Pt-In compound Pt3In8 (space group Cmmm) by PBE => unit cell volume 517.2 Å³, number of formula units Z 2
Sc-Zr-Ru-Ir compound ScZrRuIr (space group F-43m) by AM05 => unit cell volume 264.8 Å³, number of atoms in the cell 16
Ca-Li compound CaLi (space group Pm-3m) by PBEsol => unit cell volume (2 atoms) 61.14 Å³
C3H5KN4O3S (space group P2_1/c) by r2SCAN+rVV10 => unit cell volume (68 atoms) 743.2 Å³
Ru2VGe (space group P4/mmm) by r2SCAN => unit cell volume 53.72 Å³, number of atoms in the cell 4
Ir-Al compound IrAl2 (space group Fm-3m) by r2SCAN => unit cell volume (12 atoms) 201.2 Å³, volume per atom 16.77 Å³
FeSi-type RuSi (space group P213) by SevenNet-l3i5 (machine-learned potential) => unit cell volume (8 atoms) 107.3 Å³, volume per atom 13.41 Å³
calcium tin fluoride Ca3SnF2 (space group Cmcm) by WC => unit cell volume (24 atoms) 539.9 Å³
Ni-Au-Al compound Ni2AuAl (space group P4/mmm) by HSE06 => unit cell volume (Z = 1) 50.94 Å³, volume per atom 12.73 Å³
Sn3C2Ge (space group P3m1) by PBE => unit cell volume 252.6 Å³, number of formula units Z 2
Y-Ni-In compound YNi4In (space group F-43m) by AM05+U => unit cell volume 335.0 Å³, number of formula units Z 4
ordered Cd0.5Zn0.5Al1.5Ga0.5O4 (space group R3m) by PBEsol+U => unit cell volume (hexagonal axes, 42 atoms) 428.4 Å³, volume per atom 10.20 Å³
O5 Pb3 Si1 (space group P2_1) by HSE06 => unit cell volume 305.8 Å³, number of formula units Z 2
Cs2NaRhF6 (space group Fm-3m) by BLYP => unit cell volume 725.8 Å³, number of formula units Z 4
La2AlInO6 (space group R-3) by PBEsol => unit cell volume (hexagonal axes) 369.8 Å³, number of atoms in the cell 30, volume per atom 12.33 Å³
hafnium zirconium tin oxide Hf2ZrSnO8 (space group I-42m) by PBEsol => unit cell volume (24 atoms) 266.1 Å³
Ge1 O4 Pb3 (space group Cm) by LDA => unit cell volume 267.0 Å³, number of atoms in the cell 16
CaMg2Cl6·12H2O (space group R-3) by r2SCAN+rVV10 => unit cell volume (hexagonal axes, 135 atoms) 1480 Å³
copper zirconium phosphide Cu2ZrP2 (space group P-3m1) by LDA => unit cell volume (5 atoms) 73.66 Å³
Zn3Ga (space group Pm-3m) by r2SCAN => unit cell volume 60.32 Å³, number of atoms in the cell 4, volume per atom 15.08 Å³
Mg-Cd compound Mg2Cd (space group Fm-3m) by PBEsol => unit cell volume 296.3 Å³, number of atoms in the cell 12
tin mercury zinc sulfide Sn2Hg3Zn3S8 (space group P3m1) by PBE => unit cell volume 411.5 Å³, number of formula units Z 1
Al4Sb3P (space group P-43m) by PET-OMat-S (machine-learned potential) => unit cell volume 220.8 Å³, number of formula units Z 1
Ag8 Cd4 Ge3 Pd1 Se4 Te12 (space group Cm) by r2SCAN+rVV10 => unit cell volume (64 atoms) 1908 Å³
gadolinium oxyfluoride (space group R-3m) by r2SCAN => unit cell volume (hexagonal axes, Z = 6) 248.8 Å³, volume per atom 13.82 Å³
Ag2 Ge1 S3 (space group Cmc2_1) by PBEsol => unit cell volume (Z = 4) 518.1 Å³
RbK(BF4)2 (space group R-3m) by r2SCAN => unit cell volume (hexagonal axes, 36 atoms) 520.2 Å³
copper scandium telluride CuScTe2 (space group I-42d) by r2SCAN => unit cell volume (16 atoms) 486.1 Å³, volume per atom 30.38 Å³
strontium yttrium scandium sulfide SrY3Sc4S8 (space group P2/m) by r2SCAN => unit cell volume 319.2 Å³, number of atoms in the cell 16
Co-Cu compound CoCu (space group P-6m2) by LDA => unit cell volume (Z = 1) 20.99 Å³, volume per atom 10.50 Å³
BaTl2Te4 (space group Cccm) by PET-OMAD-S (machine-learned potential) => unit cell volume (Z = 4) 1039 Å³, volume per atom 37.09 Å³
VW2Mo (space group F-43m) by r2SCAN => unit cell volume 242.6 Å³, number of formula units Z 4